Within PBE, KClO4 (space group P6222) is found to have a net magnetic moment μ of 0.00 μB/atom.

Ca3SbN (space group Pm-3m) was studied in r²SCAN+rVV10, where its net magnetic moment μ equals 0.00 μB/atom.

Within r2SCAN, BaAs₂ (space group Pc, monoclinic) is found to have a net magnetic moment μ of 0.00 μB/atom.

Within r2SCAN, alpha-Al2O3 (space group R-3c) is found to have a net magnetic moment μ of 0.00 μB/atom.

IrTe₂ (space group C2/m, monoclinic) was studied in r2SCAN, where its net magnetic moment μ equals 0.00 μB/atom.

Within vdW-DF-cx, Bi₂Ge₂PoTe₄ (space group P3m1, trigonal) is found to have a net magnetic moment μ of 0.00 μB/atom.

Within r2SCAN, La₃Ir₂ (space group R3̄, rhombohedral) is found to have a net magnetic moment μ of 0.00 μB/atom.

Within r2SCAN, Ca₂CdF₆ (space group Immm, orthorhombic) is found to have a net magnetic moment μ of 0.00 μB/atom.

BaCuSi (space group P6₃/mmc, hexagonal) was studied in r2SCAN, where its net magnetic moment μ equals 0.00 μB/atom.

Within r2SCAN, Cs₂Pb₂Si₂O₇ (space group P3̄m1, trigonal) is found to have a net magnetic moment μ of 0.00 μB/atom.

BaSrF4 (space group Pmn21) was studied in r2SCAN, where its net magnetic moment μ equals 0.00 μB/atom.

Within r2SCAN, Ti2SbS (space group P63/mmc) is found to have a net magnetic moment μ of 0.00 μB/atom.